Computed values

CuYCaTeSe2 in Cmcm, F_Se defect by HSE06 -> transition level above valence band (+1/0) 1.42 eV, transition level below conduction band (+1/0) 0.04 eV
palladium sulfate (PdSO4) in C2/c, Pd_i defect by HSE06 -> transition level above valence band (+1/0) 1.94 eV, transition level below conduction band (+1/0) 1.21 eV, transition level above valence band (0/-1) 2.58 eV, transition level below conduction band (0/-1) 0.58 eV
BiBO3 in P21/c, B vacancy by HSE06 -> transition level above valence band (+2/+1) 0.71 eV, transition level below conduction band (+2/+1) 3.72 eV, transition level above valence band (+1/-1) 1.37 eV, transition level below conduction band (+1/-1) 3.06 eV, transition level above valence band (-1/-3) 1.52 eV, transition level below conduction band (-1/-3) 2.91 eV
GaTeF in Pm, Co_Ga defect, Wyckoff site 1b, x = 0.14, y = 0.5, z = 0.52 by r2SCAN+rVV10 with HSE06 band edges -> transition level above valence band (+1/0) 0.30 eV, transition level below conduction band (+1/0) 2.58 eV, transition level above valence band (0/-1) 0.67 eV, transition level below conduction band (0/-1) 2.21 eV, transition level above valence band (-1/-2) 2.77 eV, transition level below conduction band (-1/-2) 0.11 eV
monoclinic zirconium dioxide in P21/c, nearest-neighbor Y_Zr–N_O pair by r²SCAN (remark: N_O–Y_Zr(+6) has rearranged away from the named sites; the host may rearrange around N_O–Y_Zr(+6); N_O–Y_Zr(+6) may not be converged) -> transition level above valence band (+6/+4) -0.47 eV
Al2Si2O7 in C2/m, V_O defect, 2c position, (x, y, z) = (0, 0, 0.5) by HSE06 (remark: further charges may be stable; The perfect crystal gains by a distortion that a defect or a carrier set off in another calculation, so it is probably unstable at 0 K, and these numbers are for the undistorted form) -> transition level above valence band (+2/0) 3.93 eV, transition level below conduction band (+2/0) 3.36 eV
CdBeS2 in I-42d, Li on Cd's site by DD-RSH-CAM -> transition level above valence band (+1/-1) 0.82 eV, transition level below conduction band (+1/-1) 3.25 eV
TlBiTe2 in R-3m, interstitial H by DD-RSH-CAM -> transition level above valence band (+1/0) 0.49 eV, transition level below conduction band (+1/0) 0.00 eV
Ba3BO3P in P63/mmc, K_Ba defect, 4f (1/3, 2/3, z) with z = 0.6 by DD-RSH-CAM (remark: further charges may be stable) -> transition level above valence band (0/-1) 0.35 eV, transition level below conduction band (0/-1) 2.53 eV
Ge3O4 in P42/mbc, N on O's site, site 8h at 0.1 0.62 0 by HSE06 (remark: further charges may be stable) -> transition level above valence band (0/-1) 0.59 eV, transition level below conduction band (0/-1) 2.59 eV
B-tantala, Al_Ta defect by r2SCAN with HSE06 band edges (remark: further charges may be stable) -> transition level above valence band (0/-1) 0.90 eV, transition level below conduction band (0/-1) 3.80 eV, transition level above valence band (-1/-2) 1.25 eV, transition level below conduction band (-1/-2) 3.44 eV
CsLiHgTe2 in I-4m2, F on Te's site by HSE06 (remark: further charges may be stable) -> transition level above valence band (+1/-1) 1.46 eV, transition level below conduction band (+1/-1) 0.05 eV
CaSi2O5 in P-1, H_i defect by r2SCAN with HSE06 band edges -> transition level above valence band (+1/-1) 4.47 eV, transition level below conduction band (+1/-1) 2.47 eV
wurtzite aluminum nitride, Sb_Al defect by r2SCAN with HSE06 band edges -> transition level above valence band (+2/+1) 3.20 eV, transition level below conduction band (+2/+1) 2.40 eV, transition level above valence band (+1/0) 3.35 eV, transition level below conduction band (+1/0) 2.24 eV, transition level above valence band (0/-1) 4.83 eV, transition level below conduction band (0/-1) 0.77 eV
β-silicon nitride in P63/m, Ge_Si defect by HSE06 -> transition level above valence band (0/-2) 4.74 eV, transition level below conduction band (0/-2) 1.03 eV
α-quartz silica in P3221, nearest-neighbor V_Si–V_O pair by r²SCAN (remark: v_O–v_Si(-2) may not be converged; v_O–v_Si(-4) may not be converged) -> transition level above valence band (-2/-4) 6.88 eV
tetragonal strontium magnesium molybdate, V_Sr defect by r2SCAN with HSE06 band edges (remark: further charges may be stable) -> transition level above valence band (+2/-1) 0.88 eV, transition level below conduction band (+2/-1) 2.66 eV, transition level above valence band (-1/-2) 1.06 eV, transition level below conduction band (-1/-2) 2.48 eV
perovskite calcium hafnium sulfide, S_i defect by r2SCAN with HSE06 band edges (remark: further charges may be stable) -> transition level above valence band (+4/+2) 0.05 eV, transition level below conduction band (+4/+2) 2.29 eV, transition level above valence band (+2/0) 0.39 eV, transition level below conduction band (+2/0) 1.95 eV, transition level above valence band (0/-2) 2.05 eV, transition level below conduction band (0/-2) 0.29 eV
Al5Bi3O12 in Ia-3d, Bi_i defect by r2SCAN with HSE06 band edges -> transition level above valence band (-1/-3) 3.18 eV, transition level below conduction band (-1/-3) 1.19 eV
zircon-type scandium vanadate, Vac_Sc defect by HSE06 (remark: further charges may be stable) -> transition level above valence band (-1/-3) 1.76 eV, transition level below conduction band (-1/-3) 2.48 eV
Al3O3N in R-3m, Al on N's site by r2SCAN with HSE06 band edges -> transition level above valence band (0/-1) 4.75 eV, transition level below conduction band (0/-1) 1.10 eV
amorphous La2Si2O7, Cu on Si's site, mean over sites by HSE06 (remark: this method failed its lab check; a learned potential made the glass) -> transition level above valence band (-1/-2) 1.91 eV, transition level below conduction band (-1/-2) 3.93 eV, transition level above valence band (-2/-3) 3.83 eV, transition level below conduction band (-2/-3) 2.00 eV
hexagonal antiperovskite Ba3SbN, C_Sb defect by r2SCAN+rVV10 with HSE06 band edges -> transition level above valence band (+2/+1) 0.11 eV, transition level below conduction band (+2/+1) 1.32 eV, transition level above valence band (+1/0) 0.47 eV, transition level below conduction band (+1/0) 0.96 eV, transition level above valence band (0/-1) 0.89 eV, transition level below conduction band (0/-1) 0.55 eV
CuYSe2 in P2/m, F_Se defect, Wyck. 2n, x/a = 0.26, y/b = 0.5, z/c = 0.17 by HSE06 -> transition level above valence band (+1/0) 1.58 eV, transition level below conduction band (+1/0) 0.02 eV
Ga3AlP4 in I-42m, Si on Al's site by HSE06 -> transition level above valence band (+1/0) 2.24 eV, transition level below conduction band (+1/0) 0.04 eV
GaF3 in R-3c, F vacancy by DD-RSH-CAM -> transition level above valence band (+1/-1) 9.38 eV, transition level below conduction band (+1/-1) 2.70 eV
ordered CuIn0.5Al0.5Te2 in I-4, Mg_In defect by r2SCAN+rVV10 with HSE06 band edges -> transition level above valence band (0/-1) 0.05 eV, transition level below conduction band (0/-1) 1.50 eV
CaGa2S4 in Fddd, Ga on S's site, site 32h at 0.0 0.34 0.5 by r2SCAN with HSE06 band edges (remark: further charges may be stable) -> transition level above valence band (+3/+2) 1.22 eV, transition level below conduction band (+3/+2) 2.73 eV, transition level above valence band (+2/+1) 1.27 eV, transition level below conduction band (+2/+1) 2.68 eV, transition level above valence band (+1/-1) 2.55 eV, transition level below conduction band (+1/-1) 1.40 eV
GeTe2O6 in P21/c, Sb_Te defect by r2SCAN with HSE06 band edges (remark: further charges may be stable) -> transition level above valence band (0/-1) 2.11 eV, transition level below conduction band (0/-1) 3.27 eV
AgCaSb in Pnma, Fe_Ca defect by r2SCAN with HSE06 band edges -> transition level above valence band (0/-1) 0.04 eV, transition level below conduction band (0/-1) 0.38 eV
alpha-PbO2-type germania in Pbcn, Cl_O defect by HSE06 -> transition level above valence band (+1/0) 3.96 eV, transition level below conduction band (+1/0) 0.02 eV
CaCdSn2Se4 in P2/m, N on Se's site, site 2m at 0.26 0 0.76 by r2SCAN+rVV10 with HSE06 band edges -> transition level above valence band (0/-1) 0.00 eV, transition level below conduction band (0/-1) 0.27 eV